First-principles data

Crystal, Symmetry, Theory, Result
C10H10N4, "P21212, No. 18", r2SCAN+rVV10, average QTAIM charge of C 0.45 e; average QTAIM charge of H 0.07 e; average QTAIM charge of N -1.29 e
YbCr2Si2, "I4/mmm, No. 139", DFT-r2SCAN, ε_2 at 0.5 eV excluding the intraband (Drude) term 41; ε_2 at 0.75 eV excluding the intraband (Drude) term 26; ε_2 at 1 eV excluding the intraband (Drude) term 18; ε_2 at 1.25 eV excluding the intraband (Drude) term 13; ε_2 at 1.5 eV excluding the intraband (Drude) term 14; ε_2 at 2 eV excluding the intraband (Drude) term 19